Simulation summary

marcasite-type ruthenium ditelluride (Pnnm), As_Te, in the growth that favours it most by r2SCAN with HSE06 band edges (remark: further charges may be stable) → formation energy in the -1 charge state with the Fermi level at the valence band maximum 1.03 eV
Sr3GaN3 (P63/m), Ga vacancy, in the growth that favours it most by r2SCAN with HSE06 band edges (remark: further charges may be stable) → formation energy in the +3 charge state with the Fermi level at the valence band maximum -1.16 eV, formation energy in the +2 charge state with the Fermi level at the valence band maximum -0.25 eV
Na₂Li(NH₂)₃ (P4₂/m), V_H, site 8k at 0.24 0.31 0.43, in equilibrium with the phases into which the crystal would decompose by r2SCAN with HSE06 band edges → formation energy in the 0 charge state with the Fermi level at the valence band maximum 1.75 eV, formation energy in the -1 charge state with the Fermi level at the valence band maximum 3.94 eV
ordered MgTe₀.₅S₀.₅ (P3m1), F_Te, in the growth that favours it most by r2SCAN+rVV10 with HSE06 band edges → formation energy in the +1 charge state with the Fermi level at the valence band maximum -0.92 eV, formation energy in the -1 charge state with the Fermi level at the valence band maximum 3.43 eV
CaCdSn₂Se₄ (P2/m), Sn_Cd, in the growth that favours it most by r2SCAN+rVV10 with HSE06 band edges (remark: further charges may be stable) → formation energy in the +2 charge state with the Fermi level at the valence band maximum 0.92 eV, formation energy in the 0 charge state with the Fermi level at the valence band maximum 0.23 eV
Cd3BeS4 (I-42m), S vacancy, in the growth that favours it most by r2SCAN with HSE06 band edges → formation energy in the +2 charge state with the Fermi level at the valence band maximum -1.37 eV, formation energy in the +1 charge state with the Fermi level at the valence band maximum 0.23 eV, formation energy in the 0 charge state with the Fermi level at the valence band maximum 0.98 eV, formation energy in the -1 charge state with the Fermi level at the valence band maximum 4.12 eV, formation energy in the -2 charge state with the Fermi level at the valence band maximum 7.38 eV
SrHg2O2Cl2 (P21/c), Sr vacancy, in equilibrium with the phases into which the crystal would decompose by r2SCAN with HSE06 band edges (remark: further charges may be stable) → formation energy in the +2 charge state with the Fermi level at the valence band maximum 2.26 eV, formation energy in the 0 charge state with the Fermi level at the valence band maximum 4.12 eV, formation energy in the -1 charge state with the Fermi level at the valence band maximum 5.32 eV, formation energy in the -2 charge state with the Fermi level at the valence band maximum 6.75 eV
Rb₂Hg₃S₄ (Ibam), Rbᵢ, in the growth that favours it most by r2SCAN+rVV10 with HSE06 band edges (remark: further charges may be stable) → formation energy in the +1 charge state with the Fermi level at the valence band maximum 0.61 eV
LiB₁₃C₂ (Imma), V_Li, in the growth that favours it most by r2SCAN with HSE06 band edges → formation energy in the 0 charge state with the Fermi level at the valence band maximum 1.10 eV, formation energy in the -1 charge state with the Fermi level at the valence band maximum 1.26 eV
GeNb₂Te₄ (P2₁/c), Hᵢ, in the growth that favours it most by r2SCAN+rVV10 with HSE06 band edges → formation energy in the +1 charge state with the Fermi level at the valence band maximum 1.64 eV, formation energy in the 0 charge state with the Fermi level at the valence band maximum 1.68 eV, formation energy in the -1 charge state with the Fermi level at the valence band maximum 2.07 eV
ZnSnP₁₄ (Pnma), Ge_P, site 8d at 0.02 0.58 0.85, in the growth that favours it most by r2SCAN with HSE06 band edges (remark: further charges may be stable) → formation energy in the 0 charge state with the Fermi level at the valence band maximum 1.08 eV, formation energy in the -1 charge state with the Fermi level at the valence band maximum 1.64 eV
Fe2TiSi (Fm-3m), N on Si's site, in the growth that favours it most by r2SCAN with HSE06 band edges → formation energy in the -1 charge state with the Fermi level at the valence band maximum 7.67 eV
ordered ZnTe₀.₅S₀.₅ (Cm), Pm_Zn, site 2a at 0.74 0 0.2, in the growth that favours it most by r2SCAN with HSE06 band edges → formation energy in the +1 charge state with the Fermi level at the valence band maximum 0.10 eV, formation energy in the 0 charge state with the Fermi level at the valence band maximum 2.18 eV, formation energy in the -1 charge state with the Fermi level at the valence band maximum 4.35 eV
KLi4NbO5 (P-1), interstitial O, in the growth that favours it most by r2SCAN with HSE06 band edges → formation energy in the +2 charge state with the Fermi level at the valence band maximum 0.57 eV, formation energy in the +1 charge state with the Fermi level at the valence band maximum 1.18 eV, formation energy in the 0 charge state with the Fermi level at the valence band maximum 1.84 eV, formation energy in the -1 charge state with the Fermi level at the valence band maximum 4.72 eV, formation energy in the -2 charge state with the Fermi level at the valence band maximum 7.86 eV
ordered AgGaTe₀.₅S₁.₅ (C2), Sr_Ag, in the growth that favours it most by r2SCAN with HSE06 band edges → formation energy in the +1 charge state with the Fermi level at the valence band maximum 0.34 eV, formation energy in the 0 charge state with the Fermi level at the valence band maximum 2.24 eV, formation energy in the -1 charge state with the Fermi level at the valence band maximum 4.33 eV
Dy2O3 (Ia-3), Cl on O's site, in the growth that favours it most by r2SCAN with HSE06 band edges (remark: further charges may be stable) → formation energy in the +1 charge state with the Fermi level at the valence band maximum -2.74 eV, formation energy in the -1 charge state with the Fermi level at the valence band maximum 7.46 eV
ordered InAs₀.₂₅P₀.₇₅ (Amm2), Si_P, site 2b at 0.5 0 0.37, in the growth that favours it most by r2SCAN+rVV10 with HSE06 band edges → formation energy in the +1 charge state with the Fermi level at the valence band maximum 2.17 eV, formation energy in the 0 charge state with the Fermi level at the valence band maximum 1.47 eV, formation energy in the -1 charge state with the Fermi level at the valence band maximum 1.49 eV
ordered In₀.₇₅Al₀.₂₅Sb (I-42m), Sn_In, site 4d at 0 0.5 0.25, in the growth that favours it most by r2SCAN+rVV10 with HSE06 band edges → formation energy in the +1 charge state with the Fermi level at the valence band maximum -0.20 eV, formation energy in the 0 charge state with the Fermi level at the valence band maximum 0.62 eV, formation energy in the -1 charge state with the Fermi level at the valence band maximum 2.12 eV
palmierite-type tribasic barium phosphate, K_Ba, site 6c at 0 0 0.21, in the growth that favours it most by r2SCAN with HSE06 band edges (remark: further charges may be stable) → formation energy in the 0 charge state with the Fermi level at the valence band maximum 0.78 eV, formation energy in the -1 charge state with the Fermi level at the valence band maximum 2.08 eV
potassium metatitanate (Cmcm), Ga_Ti, in the growth that favours it most by r2SCAN with HSE06 band edges → formation energy in the +1 charge state with the Fermi level at the valence band maximum 0.86 eV, formation energy in the 0 charge state with the Fermi level at the valence band maximum 1.10 eV, formation energy in the -1 charge state with the Fermi level at the valence band maximum 3.08 eV
BeZnSi₂As₄ (I-4), V_Zn, in the growth that favours it most by r2SCAN with HSE06 band edges (remark: further charges may be stable) → formation energy in the +2 charge state with the Fermi level at the valence band maximum 2.56 eV, formation energy in the +1 charge state with the Fermi level at the valence band maximum 2.85 eV, formation energy in the -1 charge state with the Fermi level at the valence band maximum 2.92 eV, formation energy in the -2 charge state with the Fermi level at the valence band maximum 3.12 eV
AgCu₃O₂ (R-3m), V_O, in the growth that favours it most by r2SCAN with HSE06 band edges (remark: further charges may be stable) → formation energy in the 0 charge state with the Fermi level at the valence band maximum 0.77 eV
BaPdS₂ (Cmcm), Baᵢ, in the growth that favours it most by r2SCAN+rVV10 with HSE06 band edges (remark: further charges may be stable) → formation energy in the +2 charge state with the Fermi level at the valence band maximum 1.30 eV
K2CdO2 (Pbcn), Li on Cd's site, in the growth that favours it most by r2SCAN with HSE06 band edges → formation energy in the -1 charge state with the Fermi level at the valence band maximum 2.26 eV
SrSnSi₃O₉ (P-6c2), Sn_Sr, in the growth that favours it most by r2SCAN with HSE06 band edges (remark: further charges may be stable) → formation energy in the 0 charge state with the Fermi level at the valence band maximum 1.01 eV
zinc tantalate (P4₂/mnm), Li_Zn, in the growth that favours it most by r2SCAN with HSE06 band edges (remark: further charges may be stable) → formation energy in the -1 charge state with the Fermi level at the valence band maximum 2.35 eV
kermesite (antimony oxysulfide) (P-1), Hᵢ, in the growth that favours it most by r2SCAN+rVV10 with HSE06 band edges (remark: further charges may be stable) → formation energy in the +1 charge state with the Fermi level at the valence band maximum -0.47 eV, formation energy in the -1 charge state with the Fermi level at the valence band maximum 3.29 eV
AgAuO₂ (P2₁/c), Cl_O, in equilibrium with the phases into which the crystal would decompose by r2SCAN with HSE06 band edges (remark: further charges may be stable) → formation energy in the +1 charge state with the Fermi level at the valence band maximum 0.94 eV, formation energy in the 0 charge state with the Fermi level at the valence band maximum 2.51 eV, formation energy in the -1 charge state with the Fermi level at the valence band maximum 4.16 eV
ordered PbZr₀.₅Ti₀.₅O₃ (R3m), Cu_Ti, in the growth that favours it most by r2SCAN with HSE06 band edges → formation energy in the -1 charge state with the Fermi level at the valence band maximum 2.91 eV, formation energy in the -2 charge state with the Fermi level at the valence band maximum 4.39 eV, formation energy in the -3 charge state with the Fermi level at the valence band maximum 6.94 eV
ScInO₃ (R-3), V_O, in the growth that favours it most by r2SCAN with HSE06 band edges (remark: further charges may be stable) → formation energy in the +2 charge state with the Fermi level at the valence band maximum -3.63 eV, formation energy in the +1 charge state with the Fermi level at the valence band maximum -0.91 eV, formation energy in the 0 charge state with the Fermi level at the valence band maximum 1.91 eV
BeCdSn₂As₄ (I-4), Ni_Sn, site 2d at 0 0.5 0.75, in the growth that favours it most by r2SCAN+rVV10 with HSE06 band edges → formation energy in the +2 charge state with the Fermi level at the valence band maximum 2.65 eV, formation energy in the +1 charge state with the Fermi level at the valence band maximum 1.86 eV, formation energy in the 0 charge state with the Fermi level at the valence band maximum 1.69 eV, formation energy in the -1 charge state with the Fermi level at the valence band maximum 2.10 eV, formation energy in the -2 charge state with the Fermi level at the valence band maximum 2.82 eV, formation energy in the -3 charge state with the Fermi level at the valence band maximum 4.27 eV
Ca₈AsP₃I₄ (R-3m), C_P, in the growth that favours it most by r2SCAN+rVV10 with HSE06 band edges → formation energy in the +1 charge state with the Fermi level at the valence band maximum 1.20 eV, formation energy in the 0 charge state with the Fermi level at the valence band maximum 1.57 eV, formation energy in the -1 charge state with the Fermi level at the valence band maximum 2.73 eV